Simulation summary

[DFT (r2SCAN)] Nb4Pb2Ba3O15 (space group P3m1, No. 156): conventional cell volume = 337.8 Å³, number of atoms in the cell = 24
[DFT (r2SCAN)] PbPd6MgB (space group F-43m, No. 216): conventional cell volume (36 atoms) = 549.4 Å³
[DFT (r2SCAN)] Cu2WV (space group I4/mmm, No. 139): conventional cell volume = 207.7 Å³, number of formula units Z = 4
[DFT (PBEsol)] W2VSi6 (space group Immm, No. 71): conventional cell volume = 235.8 Å³, number of atoms in the cell = 18